Calculated properties

At the DD-RSH-CAM level, the point defect F_O in orthorhombic PtP₂O₆ (Pmna) (Wyckoff 8i, at 0.11 0.26 0.83 in direct coordinates) (remark: further charges may be stable) shows a transition level above valence band (+1/-1) of 3.35 eV and a transition level below conduction band (+1/-1) of 3.80 eV. At the r2SCAN+rVV10 with HSE06 band edges level, the point defect Zr_Bi in monoclinic Bi₃InSn₂Se₈ (C2/m) (2a site at (0, 0, 0)) shows a transition level above valence band (+1/0) of 0.65 eV and a transition level below conduction band (+1/0) of 0.00 eV. According to r2SCAN with HSE06 band edges, the point defect Siᵢ in monoclinic Ca₄SiN₄ (P2₁/c) (remark: further charges may be stable) has a transition level above valence band (+4/+3) of 0.37 eV, a transition level below conduction band (+4/+3) of 2.10 eV, a transition level above valence band (+3/+2) of 1.35 eV, a transition level below conduction band (+3/+2) of 1.11 eV, a transition level above valence band (+2/+1) of 1.43 eV and a transition level below conduction band (+2/+1) of 1.03 eV. At the r2SCAN+rVV10 with HSE06 band edges level, the point defect Tlᵢ in rhombohedral thallium bismuth sulfide (R3̄m) shows a transition level above valence band (+1/0) of 0.83 eV and a transition level below conduction band (+1/0) of 0.00 eV.